Simulation summary

At the r2SCAN meta-GGA level, La₂Ti₄O₁₁ [P321] shows a magnetic moment of 0.00 μB/formula unit.

At the r2SCAN meta-GGA level, Be₃CrO₆ [P31m] shows a magnetic moment of 0.00 μB/formula unit.

At the MS-PBEl level, NpS [Fm3̄m] (remark: another spin order may be lower) shows a magnetic moment of 4.05 μB/formula unit.

According to DFT (PBE), Cs₂KBiF₆ [Fm3̄m] has a magnetic moment of 0.00 μB/formula unit.

According to r2SCAN meta-GGA, CsRbGd₂O₄ [Pmmn] has a magnetic moment of 0.00 μB/formula unit.

At the HSE06 hybrid DFT level, MnNi₃ [R3̄m] shows a magnetic moment of 5.96 μB/formula unit.

According to r²SCAN+U, CsTl₂CeCl₆ [P2₁/c] has a magnetic moment of 1.0 μB/formula unit.

According to r²SCANh, rock salt LuBi has a magnetic moment of 0.00 μB/formula unit.

At the optB86b-vdW level, C15 HfCo2 [Fd-3m] shows a magnetic moment of 0.69 μB/formula unit.

According to r²SCAN+U, Bi2CoMnO6 [P21/c] has a magnetic moment of 6.0 μB/formula unit.

According to WC, Sn2Cr3Te8 [C2/m] (remark: another spin order may be lower) has a magnetic moment of 7.95 μB/formula unit.

At the r2SCAN meta-GGA level, V₂Al₅Ge [P4̄m2] shows a magnetic moment of 0.00 μB/formula unit.

According to r²SCAN+rVV10, KCuTe₂ [P4₂/ncm] has a magnetic moment of 0.00 μB/formula unit.

According to r²SCAN+U, Cu₃Ge₂Nb₂O₁₂ [Pn3̄] has a magnetic moment of 0.00 μB/formula unit.

At the DFT (PBE) level, CeNi₂ [I4/mmm] shows a magnetic moment of 0.00 μB/formula unit.

According to r²SCAN+rVV10, 6R-TaS₂ [R3m] (remark: the magnetic order is undecided) has a magnetic moment of 0.25 μB/formula unit.